Zn3SeTe2 (space group No. 20); Stillinger-Weber (force field); cell volume V: 634.7 Å³; number of formula units Z: 4
InZn2Ti3 (space group No. 65); SOGGA; cell volume (12 atoms): 191.0 Å³